Computed values

- C₈H₁₈N₂NiP₂S₂ [P2₁/c, No. 14]: r2SCAN+rVV10 formation energy -0.16 eV per atom
- P₂S₂Se [Immm, No. 71]: r2SCAN formation energy 0.18 eV per atom
- RhSnRuO₆ [P4₂nm, No. 102]: r2SCAN formation energy -1.29 eV per atom
- CoPt₆Al [P4/mmm, No. 123]: PBEsol formation energy -0.36 eV per atom
- CoAl₂SeO₈ [Cmmm, No. 65]: HSE06 formation energy -1.71 eV per atom
- Sc3Mg3Ag2 [Pmmm]: r2SCAN formation energy -0.12 eV per atom
- SrY4Ag5 [P4/mmm]: PBEsol formation energy -0.32 eV per atom
- Ga₄SnSe₇ [Pc, No. 7]: RPBE formation energy -0.56 eV per atom
- C16H17NO6 [P-1]: r2SCAN+rVV10 formation energy -0.23 eV per atom
- alpha-P₄S₃: r2SCAN0 formation energy -0.18 eV per atom [experimental value: formation enthalpy -53.5 kcal/mol (298 K)]
- Cu₂ZnSiSe₂Te₂ [Fmm2, No. 42]: PBEsol formation energy -0.24 eV per atom
- URh₂Si₂ [P4/nmm, No. 129]: HSE06 (remark: doubtful: it includes the strain energy of another functional's geometry) formation energy -1.19 eV per atom
- C₁₂H₁₂CuN₂O₆ [Cc, No. 9]: r2SCAN+rVV10 formation energy -0.41 eV per atom
- CaCo₄Si₆ [I4̄2m, No. 121]: r2SCAN formation energy -0.39 eV per atom
- ZrPoS [P3m1, No. 156]: r2SCAN+rVV10 formation energy -1.27 eV per atom
- La₈Sb₃P₃ [C2, No. 5]: r2SCAN+rVV10 formation energy -1.42 eV per atom